Rb2NaMnCl6 (No. 14)
functional: r2SCAN+U
conventional cell volume (Z = 2): 535.6 Å³

Hf2MoWO10 (No. 6)
functional: PET-MAD-S 1.6 (machine-learned potential)
conventional cell volume: 180.9 Å³
number of formula units Z: 1

CuSc7S6 (No. 148)
functional: DFT-r2SCAN
conventional cell volume (hexagonal axes): 749.3 Å³
number of formula units Z: 3
volume per atom: 17.84 Å³

Bi2S5 (No. 5)
functional: r2SCAN+D4
conventional cell volume (Z = 8): 1518 Å³

Al4As3P (P-43m)
functional: MACE-MPA-0 (machine-learned potential)
conventional cell volume: 181.2 Å³
number of formula units Z: 1

spinel CdIn2O4
functional: DFT (LDA)
conventional cell volume (56 atoms): 766.7 Å³

weissbergite (TlSbS2) (P-1)
functional: PBE0
conventional cell volume (Z = 4): 459.2 Å³

Mn2InGaO5 (No. 194)
functional: PBE+U
conventional cell volume (18 atoms): 234.7 Å³

K2BiTeS (No. 2)
functional: r2SCAN+rVV10
conventional cell volume (10 atoms): 367.4 Å³

Mo2Ga2C (No. 194)
functional: DFT-r2SCAN
conventional cell volume (10 atoms): 144.2 Å³

Pd3Ag (No. 194)
functional: SOGGA
conventional cell volume: 118.8 Å³
number of formula units Z: 2
volume per atom: 14.85 Å³

1T-HfS2 (P-3m1)
functional: vdW-DF3-opt2
conventional cell volume (3 atoms): 65.64 Å³

SnGe2SiO8 (No. 71)
functional: rigid-ion Morse (force field)
conventional cell volume: 235.4 Å³
number of atoms in the cell: 24

MgAl2O4 spinel (Fd-3m)
functional: r2SCAN+U+rVV10
conventional cell volume (56 atoms): 525.8 Å³

CdHfNbC (P2/m)
functional: DFT-PBEsol
conventional cell volume: 129.1 Å³
number of atoms in the cell: 8

HfWO5 (No. 6)
functional: DFT-PBEsol
conventional cell volume: 95.18 Å³
number of atoms in the cell: 7

Ti2PdAl3 (No. 166)
functional: HSE12s
conventional cell volume (hexagonal axes, 18 atoms): 282.7 Å³

PdCu5Si2 (No. 71)
functional: DFT-r2SCAN
conventional cell volume (16 atoms): 196.0 Å³

FeSbAs (No. 31)
functional: DFT-HSE06
conventional cell volume (6 atoms): 102.4 Å³
volume per atom: 17.07 Å³

Cu2HgSiS2Se2 (No. 42)
functional: DFT-r2SCAN
conventional cell volume (Z = 4): 667.6 Å³

Mg4Hf3TiRh8 (No. 221)
functional: DFT-PBEsol
conventional cell volume: 244.6 Å³
number of atoms in the cell: 16
volume per atom: 15.29 Å³

Na2Ga2TeSe3 (No. 5)
functional: DFT-HSE06
conventional cell volume: 455.4 Å³
number of atoms in the cell: 16
volume per atom: 28.46 Å³

LiScPdGe (No. 216)
functional: DFT-PBEsol
conventional cell volume (16 atoms): 240.3 Å³

Ta2Co (I4/mcm)
functional: DFT-HSE06
conventional cell volume: 182.8 Å³
number of atoms in the cell: 12

RbLuW2O8 (No. 126)
functional: DFT-HSE06
conventional cell volume (Z = 2): 364.8 Å³

Li4V4Os4Sn3Pb (No. 215)
functional: DFT-r2SCAN
conventional cell volume: 239.3 Å³
number of formula units Z: 1
volume per atom: 14.96 Å³

Ni3Au3Sn2 (Pm)
functional: DFT-PBEsol
conventional cell volume (8 atoms): 123.6 Å³

MgIrLiZn (No. 22)
functional: TM
conventional cell volume: 221.8 Å³
number of atoms in the cell: 16

SrIn5Pd2 (No. 71)
functional: DFT-r2SCAN
conventional cell volume (Z = 2): 377.9 Å³
volume per atom: 23.62 Å³

LaCu2AlSi (No. 129)
functional: DFT-r2SCAN
conventional cell volume: 177.8 Å³
number of atoms in the cell: 10
volume per atom: 17.78 Å³

KMnSe2 (No. 119)
functional: optB88-vdW
conventional cell volume (8 atoms): 209.4 Å³

MgGeN2 (No. 187)
functional: MACE-MPA-0 (machine-learned potential)
conventional cell volume (4 atoms): 46.38 Å³